DFT results

According to PBEsol, cristobalite-type germania (P41212, no. 92) (remark: doubtful) has a conventional cell volume of 178.2 Å³ and a number of formula units Z of 4.
At the optB88-vdW level, tetragonal Ba4H4At3Cl (I4mm, no. 107) shows a unit cell volume of 722.8 Å³ and a number of formula units Z of 2.
According to r2SCAN+rVV10, rhombohedral BiCaBaBr (R-3m, no. 166) has a unit cell volume (hexagonal axes, Z = 6) of 937.8 Å³.
According to r2SCAN, CoAuCuBi3 (P-3m1) has a volume of the unit cell (12 atoms) of 261.8 Å³.
At the r2SCAN level, AgCuCdSiS4 (I-4) shows a unit-cell volume of 329.0 Å³ and a number of formula units Z of 2.
According to r2SCAN, cubic In3Se4 (Fd-3m, no. 227) has a cell volume V of 1552 Å³ and a number of atoms in the cell of 56.
At the r2SCAN level, CdCo2Ge (Fm-3m) shows a volume of the unit cell (16 atoms) of 213.6 Å³ and a volume per atom of 13.35 Å³.
At the LDA level, tetragonal Zn2Ge3Cu3O8 (P4mm, no. 99) (remark: doubtful: it relaxed to a cell whose proportions differ from the given one's by over 8%) shows a cell volume of 193.7 Å³ and a number of atoms in the cell of 16.
According to WC, rhombohedral HfLi8O6 (R-3, no. 148) has a unit-cell volume (hexagonal axes) of 405.6 Å³ and a number of formula units Z of 3.
According to r2SCANh, orthorhombic W23OsN48 (C222, no. 21) has a unit cell volume (144 atoms) of 2958 Å³ and a volume per atom of 20.54 Å³.
At the HSE06 level, tetragonal CuRhYSi2 (I-4m2, no. 119) shows a unit-cell volume (Z = 2) of 160.0 Å³.
At the Stillinger-Weber (force field) level, tetragonal Cd3S2Se (I-4m2, no. 119) shows a unit-cell volume of 309.1 Å³ and a number of atoms in the cell of 12.